DFT results

With r2SCAN+rVV10, we obtain for C7H5Br2NO (P212121) an electron effective mass of 5.90 m_e. With r2SCAN+rVV10, we obtain for (NH₄)₂NbCl₆ (No. 225) an electron effective mass of 2.40 m_e.